DFT results

Compound & Space group & System & Method & Remark & Result \\
\hline
ZrN(100)/BaGeF$_{6}$(10-10) contact & - & - & r2SCAN+rVV10 with HSE06 band edges & this method failed a lab check: a barrier's change between two metals on one substrate & electron barrier 1.57 eV; hole barrier 6.98 eV \\
ZnPd$_{2}$Se$_{3}$ & P-3m1, No. 164 & - & r2SCAN & - & volume 20 Å³ per atom \\
AuPd$_{2}$Sn$_{2}$Sb & R-3m, No. 166 & in the AuIn$_{2}$Sn$_{2}$Sb lattice & rMS-RPBEl & doubtful & density of states within about 0.2 eV of the Fermi level 0.535 states/eV per atom \\
BaMgS$_{2}$ & Pnma, No. 62 & - & r2SCAN+rVV10 & - & hydrostatic bulk modulus 46.2 GPa \\
WSi2O6 & C2/c & (100) surface, ending in 2 O over Si, from the bulk band edges & HSE06 & - & surface electron affinity 3.5 eV \\
cubic scandium sesquioxide & Ia-3, No. 206 & scandium–oxygen divacancy & r2SCAN & - & lowest energy found relative to the nearest pair (charge -1, 4.65 Å apart) 1.32 eV; lowest energy found relative to the nearest pair (charge -1, 4.8 Å apart) 0.98 eV \\
Sr$_{2}$CaPbSe$_{4}$ & P2/m, No. 10 & - & r2SCAN+rVV10 & - & hole mass (at 12° from [101]) 0.51 m_e; hole mass (along b) 0.79 m_e; hole mass (at 12° from [10−1]) 2.9 m_e \\
La8IrPt3Te4 & R-3m & - & r2SCAN+rVV10 & metallic, and in good metals electrons carry most of the heat & bulk over shear modulus 2.53; longitudinal sound speed 3.50 km/s; transverse sound speed 1.78 km/s; mean sound speed 1.99 km/s; Debye temperature 190 K; minimum lattice thermal conductivity 0.40 W/(m K) \\
Hf4GaN2 & P63/mmc & (20-21) surface & r2SCAN & - & work function 3.8 eV \\
ZrMn$_{2}$Ni$_{9}$ & P4/mmm, No. 123 & - & r2SCAN & - & volume 12 Å³ per atom \\
GdYFeSc3O6(O2)3 & P1 & - & HSE06 & - & calculated least direct gap 3.83 eV \\
Cu$_{6}$AgSn & P-6m2, No. 187 & - & r2SCAN & - & field gradient Vzz (Ag) -0.63 ×10²¹ V/m²; field gradient's asymmetry (Ag) 0.16 \\